Simulation summary

At the DFT-r2SCAN level, Ca8Al2Si [Immm] shows an E above hull of 82 meV atom⁻¹, an atomisation energy per atom of 2.78 eV/atom, a DOS at E_F of 0.34 per eV per atom, an unrenormalized Sommerfeld coefficient γ_0 of 8.9 mJ/(mol K²) and a density of 1.98 g/cm3.
At the DFT-r2SCAN level, HfPtSi2 [Cmcm] shows an E above hull of 94 meV atom⁻¹, an atomisation energy per atom of 6.12 eV/atom, a DOS at E_F of 0.15 per eV per atom, an unrenormalized Sommerfeld coefficient γ_0 of 1.40 mJ/(mol K²), a density of 11.06 g/cm3 and an E_form (SOC) of -0.774 eV/atom.
According to DFT-r2SCAN, LaCo6Ge6 [P6/mmm] has an E above hull of 157 meV atom⁻¹, an atomisation energy per atom of 4.39 eV/atom, a DOS at E_F of 0.23 per eV per atom, an unrenormalized Sommerfeld coefficient γ_0 of 7.0 mJ/(mol K²) and a density of 8.48 g/cm3.
At the DFT-r2SCAN level, Mg2In3 [R-3m] shows an E above hull of 30 meV atom⁻¹, an atomisation energy per atom of 2.21 eV/atom, a DOS at E_F of 0.36 per eV per atom, an unrenormalized Sommerfeld coefficient γ_0 of 4.25 mJ/(mol K²) and a density of 5.47 g/cm3.